First-principles data

crystal; symmetry; system; method; N(E) within ~0.4 eV of EF [states/eV per atom]
FeZn2Al6; P31m; Li substituting for Zn, 1 in 12; DFT-r2SCAN; 0.395